Simulation summary

At the r2SCAN+rVV10 level, GeIr2Te3 in P21, #4 (temperature: 300) shows a τ_4ph⁻¹/τ_tot⁻¹ for heat-carrying modes (r2SCAN-BTE, T = 300 K) of 2.7 % and a κ-weighted median phonon MFP (r2SCAN, BTE, 300 K) of 91.2 nm.